Calculated properties

GaTeCl [Pnnm] | r2SCAN+rVV10 | average in-plane m<sub>e</sub>* 0.33 m0